1. δ1-LiZnPO4, electron carriers: r2SCAN with spin–orbit coupling absolute Seebeck coefficient S(T = 600 K) at doping level N = 1e+18 cm⁻³ -503 μV/K, absolute Seebeck coefficient S(T = 600 K) at doping level N = 1e+19 cm⁻³ -307 μV/K, absolute Seebeck coefficient S(T = 600 K) at doping level N = 1e+20 cm⁻³ -131 μV/K
2. BaSr3Ir2 (C2/m): r2SCAN+rVV10 bulk elastic modulus 24 GPa
3. RbBe2AlF8 (R-3m): HSE06 hybrid DFT theoretical band gap 9.06 eV
4. Cm4Po3S4 (C2/m): r2SCAN+rVV10 M_tot 0.00 μB per formula unit
5. Cu10Te4S13 (Cm): HSE06 hybrid DFT theoretical band gap 1.25 eV
6. Ag2TeSeS2 (Cc): r2SCAN with spin–orbit coupling valence-band spin-splitting energy 27 meV, spin-splitting parameter α of the valence band 0.08 eV Å, SOC-induced conduction-band spin splitting 49 meV, conduction-band spin-splitting coefficient α 0.29 eV Å
7. YRh5 (P6/mmm): r2SCAN meta-GGA bulk elastic modulus 198 GPa
8. ScHf3Ni12 (P4/mmm): r2SCAN meta-GGA total DOS at the Fermi energy calculated with SOC 0.25 per eV per atom, cohesive energy with SOC 5.27 eV atom⁻¹
9. amorphous SiO2/largely crystalline HfO2 with an oxide layer of La, at 3.6×10¹⁴ cations/cm²: r2SCAN meta-GGA (remark: a learned potential made the glass; this method failed its lab check) Vth change -0.358 V, thickness increment Δt 1.508 angstrom, energy per cation relative to the crystalline oxide -0.604 eV
10. Ba2La2Se5 (Cmce), T/K = 600: r2SCAN+rVV10 phonon thermal conductivity (κph) 0.75 W/mK, lattice thermal conductivity κl in the absence of isotopic disorder 0.75 W/mK, lattice thermal conductivity at a grain size of 100 nm 0.67 W/mK, lattice thermal diffusivity 0.55 mm²/s, heat capacity at constant volume (Cv) 1.36 MJ/(m³ K), anharmonic phonon linewidth as a percentage of phonon frequency (weighted by heat capacity) 4.4
11. MnAlP (Pnma): r2SCAN meta-GGA mean Bader effective charge QB of Mn 0.21 e, mean Bader effective charge QB of Al 1.62 e, mean Bader effective charge QB of P -1.83 e
12. CsNpV2O8 (C2/m): r2SCAN+U magnetization 0.096 T
13. KLiRbIrH6 (F-43m): DFT (PBEsol) (remark: without LO-TO splitting) maximum zone-center phonon frequency (no LO-TO splitting) 2219 1/cm
14. rock-salt BaTe (Fm-3m), on the r2SCAN+rVV10 structure: evGW0 theoretical band gap 3.20 eV
15. Ca4Mg3In (R-3m): r2SCAN meta-GGA unscreened plasma frequency 4.60 eV, Fermi velocity vF (rms) 5.72 ×10⁵ m/s, ρ0λ product 14.5 ×10⁻¹⁶ Ω m², minimum unscreened plasma frequency 4.59 eV, plasma frequency along the direction where it is highest 4.61 eV, ρ × λ (best axis) 14.2 ×10⁻¹⁶ Ω m²
16. NbWRh6 (P-6m2): r2SCAN meta-GGA unscreened Drude plasma frequency ħω_p 4.86 eV, unscreened plasma energy (minimum over polarisation directions) 4.75 eV, lowest volume plasmon energy Ep 10.27 eV, αs (opaque sample) 37 %, fraction of daylight transmitted by a 10-nm-thick film 8 %, bandwidth of hyperbolic dispersion 0.00 eV
17. Ta4VMo (P4/mmm): r2SCAN meta-GGA density of states at the Fermi level 1.02 per eV per atom
18. C15H13NO5 (P1): r2SCAN+rVV10 hole effective mass mh* at 3° from [010] 8.3 mₑ
19. Ti3Mo2Al (P4/mmm): r2SCAN+SOC near-Fermi-level density of states (DOS, window half-width ≈ 0.4 eV) 0.963 states/eV per atom
20. ZnAgAl2 (P4/mmm): DFT (PBEsol) ħω_p (directional average) 9.901 eV, in-plane Drude plasma frequency 10.27 eV, unscreened plasma frequency along c 9.110 eV, orientation-averaged ρλ product 6.745 10⁻¹⁶ Ω m², ρλ perpendicular to the c-axis 6.265 10⁻¹⁶ Ω m², c-axis resistivity–mean free path product 7.967 10⁻¹⁶ Ω m²
21. ZnAl2GeN4 (Pmn2_1): r2SCAN meta-GGA volume 10.9 Å^3/atom
22. monoclinic Cr5Te8 (C2/m): r2SCAN+rVV10 total DOS at the Fermi energy calculated with SOC 0.27 per eV per atom
23. CaLaFeVO6 (Pc): r2SCAN+U dNN(V–O) 1.86 angstrom, dNN(Fe–O) 2.00 angstrom, dNN(Ca–O) 2.38 angstrom, dNN(La–O) 2.41 angstrom
24. gratonite Pb9As4S15: r2SCAN+rVV10 3p orbital population per S atom (occupied states) 4.6, centre of gravity of the occupied S 3p states with respect to the top of the valence band -2.37 eV
25. Cs3CeSc2S6 (C2/m): r2SCAN+rVV10 energy above the ground-state hull 22 meV atom⁻¹, cohesive energy 4.83 eV atom⁻¹, mass per unit volume 4.14 g/cm^3
26. AgCu (Cmmm): DFT-LDA near-Fermi-level density of states (DOS, window half-width ≈ 0.4 eV) 0.285 states/eV per atom
27. CuInGeSe4 (I-4): r2SCAN meta-GGA net magnetic moment μ 0.00 μB/atom
28. InGa5As6 (P31m): r2SCAN meta-GGA electron band mass 0.05 mₑ
29. Ca2ZrSnPN3 (Pm): MACE-MPA-0 (machine-learned potential) polycrystalline shear wave velocity 3.315 km s⁻¹, ΘD (elastic) 438.3 K
30. Rb3Pb2CuCl9 (P-3m1): r2SCAN+rVV10 total DOS at the Fermi energy calculated with SOC 0.13 per eV per atom
31. LuScO2 (R-3m): r2SCAN meta-GGA Q_LSP (−ε′/ε″) at 633 nm 0.35, αs (opaque sample) 59 %, bandwidth of hyperbolic dispersion 0.82 eV, avg. Im ε_inter for λ from 800 to 2500 nm 13
32. LiRhSe2 (R-3m): DFT-LDA (remark: without LO-TO splitting) maximum zone-center phonon frequency (no LO-TO splitting) 242 1/cm